Computed values

When ScAuS2 [P3m1] is calculated with r2SCANh (remark: doubtful: it includes the strain energy of another functional's geometry), the energy relative to the R-3m phase is 165.6 meV atom⁻¹.